formula; space group; case; functional; remark; result
Mo6Cr7; R-3m, no. 166; -; DFT-r2SCAN; -; "elastic stiffness constant C11 390 GPa; elastic stiffness constant C12 242 GPa; elastic stiffness constant C13 187 GPa; elastic stiffness constant C33 435 GPa; elastic stiffness constant C44 66.9 GPa; elastic stiffness constant C14 15.1 GPa"
Sc6Mg2O; Fm-3m, no. 225; -; DFT-r2SCAN; -; "ρ 2.95 g/cm3; energy above the convex hull of competing phases 52 meV per atom; atomisation energy per atom 4.07 eV per atom; Fermi-level density of states 0.81 per eV per atom"
tetragonal Rb2HgO2(001)/cubic InP(100) heterostructure; -; -; r2SCAN+rVV10 with HSE06 band edges; -; "VBO (Rb2HgO2 − InP) -1.92 eV; CBO (Rb2HgO2 − InP) 0.0927 eV"
Sc8P3Te3Se; R-3m; -; DFT-r2SCAN; -; "scandium 3d density of states at the Fermi energy per eV per scandium atom 0.74; phosphorus 3p density of states at the Fermi energy per eV per phosphorus atom 0.048; tellurium 5s density of states at the Fermi energy per eV per tellurium atom 0.004; tellurium 5p density of states at the Fermi energy per eV per tellurium atom 0.078; selenium 4p density of states at the Fermi energy per eV per selenium atom 0.034"
lanthanum orthoantimonate; P21/c, no. 14; self-trapped hole (STH); DFT-r2SCAN; -; "energy gain of the trapped state over the delocalized state 0.83 eV; trap level above the valence band edge 2.39 eV; lattice distortion energy 1.56 eV"
LiSr2IO6; C2/m, no. 12; -; DFT-r2SCAN; -; CBM effective mass 0.74 m_0
K2TlLaCl6; P21/c, no. 14; -; r2SCAN+rVV10; -; "first-neighbor distance r(La–Cl) 2.78 Å; first-neighbor distance r(Tl–Cl) 3.09 Å; first-neighbor distance r(K–Cl) 3.11 Å"
CaAgSbTe3; P21/m; Te vacancy, site 2e at 0.74 0.25 0.99; r2SCAN+rVV10 with HSE06 band edges; further charges may be stable; "(0/2+) thermodynamic transition level above the valence band edge 0.37 eV; (0/2+) thermodynamic transition level below the conduction band edge 0.85 eV"
BaCdAg2Te2F2; P4mm; -; PET-MAD-S 1.6 (machine-learned potential); -; average volume per atom 22.6 Å3/atom
monoammine yttrium borohydride; Cmc21, no. 36; -; r2SCAN+rVV10 shifted to the HSE06 gap; -; "refractive index at 589 nm for light polarized along a 1.69; real part of the refractive index for E ∥ b at 589 nm 1.70; n (E ∥ c, λ = 589 nm) 1.67"
Y2Pd2Sn; Immm, no. 71; -; DFT-r2SCAN; -; ρλ product along the least favorable axis 45.0 ×10⁻¹⁶ Ω m²
BaIn2; P63/mmc, no. 194; -; DFT-r2SCAN; metallic, and in good metals electrons carry most of the heat; "K/μ 1.34; longitudinal acoustic velocity 3.31 km s⁻¹; transverse elastic wave velocity vt 2.03 km s⁻¹; mean sound speed 2.24 km s⁻¹; Debye temperature 207 K; minimum lattice thermal conductivity 0.40 W m⁻¹ K⁻¹"
lithium nitrate; R-3c, no. 167; -; vdW-DF2; -; calculated energy band gap 2.94 eV
SrW2O6; C2/m; (021) surface, ending in O over O and W, from the bulk band edges; r2SCAN+U; -; surface ionization potential 5.07 eV
SrZnGa2Si; Imm2, no. 44; -; DFT-r2SCAN; -; "⟨q_Bader⟩(Sr) 1.38 e; ⟨q_Bader⟩(Zn) -0.07 e; ⟨q_Bader⟩(Ga) -0.28 e; ⟨q_Bader⟩(Si) -0.76 e"
LaPtCuSn2; P4/nmm; -; DFT-r2SCAN; -; density of states at the Fermi energy including spin-orbit interaction 0.39 per eV per atom
LaYSi; P4/nmm, no. 129; -; DFT-r2SCAN; -; "principal EFG component Vzz at the Si site -0.22 ×10²¹ V/m²; (Vxx − Vyy)/Vzz at the Si site 0.00"
YTe/α-Ga2O3(0001) metal-semiconductor junction; -; -; r2SCAN with HSE06 band edges; this method failed its lab check; "ΦBn -0.03 eV; ΦBp 4.65 eV"
LiCeF5; I41/a, no. 88; -; DFT-r2SCAN; -; average volume per atom 12.7 Å3/atom
Zr2VSi2; P4/mbm, no. 127; -; MS-PBEl; -; DOS within ~0.2 eV of EF 0.535 states/eV per atom
PdAlSi; F-43m; -; DFT-r2SCAN; -; "photon-energy span of the hyperbolic band 0.00 eV; CIELAB chroma C*ab 32; CIELAB lightness 58; a* (redness/greenness) 31; CIELAB b* -11; lowest plasma energy ħω_p over all polarisations 7.45 eV"
MgAs2; I4122, no. 98; -; DFT-r2SCAN; -; "principal EFG component Vzz at the Mg site 1.27 ×10²¹ V/m²; (Vxx − Vyy)/Vzz at the Mg site 0.31; absolute value of eQV_zz/h at the magnesium nucleus 6.11 MHz; highest pure quadrupole resonance frequency of magnesium 1.80 MHz; principal EFG component Vzz at the As site -25.5 ×10²¹ V/m²; (Vxx − Vyy)/Vzz at the As site 0.59"
Ni7Ag4; C2/m, no. 12; -; DFT-r2SCAN; -; "DOS within ~0.4 eV of EF 1.002 states/eV per atom; DOS spin polarization near EF -66.41 %; largest atomic spin magnetic moment 0.698 Bohr magnetons"
MgCu2VTe4; I-42m, no. 121; lattice fixed to that of MgCu2SnTe4; DFT-HSE06; -; magnetic moment per atom 0.12 μB/atom